DFT results

TiMoN2 (P4/mmm) by PBEsol → cell volume V 38.32 Å³, number of atoms in the cell 4, volume per atom 9.581 Å³
Ag<sub>2</sub>GeTe<sub>3</sub> (Cmc2<sub>1</sub>) by HSE06 → cell volume V 756.4 Å³, number of atoms in the cell 24
YZrPtPd (F-43m) by HSE06 → cell volume V (16 atoms) 317.6 Å³, volume per atom 19.85 Å³
Sr<sub>2</sub>ZrSnO<sub>6</sub> (Amm2) by SevenNet-l3i5+D3(BJ) (machine-learned potential) → cell volume V 282.3 Å³, number of formula units Z 2, volume per atom 14.11 Å³
WRu<sub>3</sub>Al<sub>2</sub> (P4/mmm) by HSE06 → cell volume V 82.18 Å³, number of formula units Z 1
Zr<sub>2</sub>MoN<sub>3</sub> (Cmcm) by r2SCAN → cell volume V (Z = 4) 270.7 Å³, volume per atom 11.28 Å³
Cs<sub>2</sub>SnBrCl<sub>3</sub>I<sub>2</sub> (Aem2) by PBEsol → cell volume V (Z = 4) 1317 Å³
FeZn2Cu (P4/mmm) by PBEsol → cell volume V 48.34 Å³, number of atoms in the cell 4
Na2Li2TiS2O2 (C2/m) by PBEsol → cell volume V (Z = 2) 245.0 Å³, volume per atom 13.61 Å³
Zr<sub>2</sub>PSe<sub>2</sub> (R-3m) by r2SCAN+rVV10 → cell volume V (hexagonal axes) 336.0 Å³, number of atoms in the cell 15
Al<sub>6</sub>PAs<sub>5</sub> (R3) by GFN1-xTB (tight binding) → cell volume V (hexagonal axes) 776.7 Å³, number of atoms in the cell 36, volume per atom 21.58 Å³
GaSnNO<sub>4</sub> (Pmn2<sub>1</sub>) by r2SCAN+rVV10 → cell volume V (Z = 10) 862.4 Å³
pyrite-type PdN<sub>2</sub> by MACE-MPA-0 (machine-learned potential) → cell volume V (12 atoms) 129.3 Å³, volume per atom 10.77 Å³
Ca<sub>2</sub>ScTaO<sub>6</sub> (Pmm2) by MACE-MPA-0 (machine-learned potential) → cell volume V 136.1 Å³, number of formula units Z 1, volume per atom 13.61 Å³
HfTa3O8 (Pmmm) by PET-MAD-S 1.6 (machine-learned potential) → cell volume V (Z = 1) 142.2 Å³
LaZnAsO (P6<sub>3</sub>mc) by r2SCAN → cell volume V 157.2 Å³, number of atoms in the cell 8